Calculated properties

With r2SCAN, we obtain for CrPt$_5$As (space group No. 123) a sizes of spin moments (with spin-orbit coupling, Cr) of 3.29 μB and a net spin moment (with spin-orbit coupling) of 3.47 μB per formula unit.
With r²SCAN+U, we obtain for BaZnWF$_7$ (space group No. 14) a sizes of spin moments (with spin-orbit coupling, W) of 1.45 μB.